{"formula": "Pb4H8N2S2", "sg": "C2/c", "xc": "rVV10", "lowest zone-center optical phonon frequency (negative if imaginary) [cm⁻¹]": 21.68}